DFT results

HSE06 + spin-orbit coupling gives holes in CaAlO(BO3) (space group Ccc2, No. 37) (remark: The holes are so heavy that they may hop rather than move in bands, which the calculation assumes) a Seebeck coefficient at 300 K (doping 1e+18 per cm³) of 748 μV/K, a Seebeck coefficient at 300 K (doping 1e+19 per cm³) of 550 μV/K, a Seebeck coefficient at 300 K (doping 1e+20 per cm³) of 352 μV/K and a Seebeck coefficient at 300 K (doping 1e+21 per cm³) of 157 μV/K.
r2SCAN + spin-orbit coupling predicts that electrons in the conduction band of Bi2Sn4Se7 (space group C2/m, No. 12) (remark: The undoped crystal's own electrons and holes change the coefficient by 10 μV/K or more up to 10²⁰ per cm³ at 300 K, up to 10²⁰ at 600 K and up to 10²¹ at 900 K, and the second set's often at heavier doping and lower temperature too. Those values hang on the overlap, and on giving electrons and holes the same relaxation time. r2SCAN can close a real gap. HSE06 gives these bands no gap) has a Seebeck coefficient at 300 K (doping 1e+18 per cm³) of -57 μV/K, a Seebeck coefficient at 300 K (doping 1e+19 per cm³) of -66 μV/K, a Seebeck coefficient at 300 K (doping 1e+20 per cm³) of -96 μV/K and a Seebeck coefficient at 300 K (doping 1e+21 per cm³) of -12 μV/K.
r2SCAN + spin-orbit coupling gives electrons in the conduction band of Cs2NaVO4 (space group P2_1/m, No. 11) a Seebeck coefficient at 300 K (doping 1e+18 per cm³) of -684 μV/K, a Seebeck coefficient at 300 K (doping 1e+19 per cm³) of -486 μV/K, a Seebeck coefficient at 300 K (doping 1e+20 per cm³) of -290 μV/K and a Seebeck coefficient at 300 K (doping 1e+21 per cm³) of -111 μV/K.
HSE06 + spin-orbit coupling predicts that holes in MgZn3S4 (space group Pm, No. 6) has a Seebeck coefficient at 300 K (doping 1e+18 per cm³) of 564 μV/K, a Seebeck coefficient at 300 K (doping 1e+19 per cm³) of 369 μV/K, a Seebeck coefficient at 300 K (doping 1e+20 per cm³) of 191 μV/K and a Seebeck coefficient at 300 K (doping 1e+21 per cm³) of 73 μV/K.
r2SCAN + spin-orbit coupling predicts that electrons in the conduction band of CaScAlSiO6 (space group C2, No. 5) has a Seebeck coefficient at 300 K (doping 1e+18 per cm³) of -727 μV/K, a Seebeck coefficient at 300 K (doping 1e+19 per cm³) of -528 μV/K, a Seebeck coefficient at 300 K (doping 1e+20 per cm³) of -331 μV/K and a Seebeck coefficient at 300 K (doping 1e+21 per cm³) of -139 μV/K.
r2SCAN + spin-orbit coupling gives electrons in Cu3AsO4 (space group I-42m) (remark: The undoped crystal's own electrons and holes change the coefficient by 10 μV/K or more up to 10²⁰ per cm³ at 300 K, up to 10²¹ at 600 K and up to 10²¹ at 900 K, and the second set's often at heavier doping and lower temperature too. Those values hang on the overlap, and on giving electrons and holes the same relaxation time. r2SCAN can close a real gap. HSE06 gives these bands a gap of 0.39 eV) a Seebeck coefficient at 300 K (doping 1e+18 per cm³) of -17 μV/K, a Seebeck coefficient at 300 K (doping 1e+19 per cm³) of -17 μV/K, a Seebeck coefficient at 300 K (doping 1e+20 per cm³) of -20 μV/K and a Seebeck coefficient at 300 K (doping 1e+21 per cm³) of -36 μV/K.
HSE06 + spin-orbit coupling gives holes in Sc3GaO6 (space group R-3, No. 148) a Seebeck coefficient at 300 K (doping 1e+18 per cm³) of 732 μV/K, a Seebeck coefficient at 300 K (doping 1e+19 per cm³) of 534 μV/K, a Seebeck coefficient at 300 K (doping 1e+20 per cm³) of 338 μV/K and a Seebeck coefficient at 300 K (doping 1e+21 per cm³) of 157 μV/K.
r2SCAN + spin-orbit coupling predicts that holes in SnHPO3 (space group Cc, No. 9) has a Seebeck coefficient at 300 K (doping 1e+18 per cm³) of 580 μV/K, a Seebeck coefficient at 300 K (doping 1e+19 per cm³) of 382 μV/K, a Seebeck coefficient at 300 K (doping 1e+20 per cm³) of 191 μV/K and a Seebeck coefficient at 300 K (doping 1e+21 per cm³) of 53 μV/K.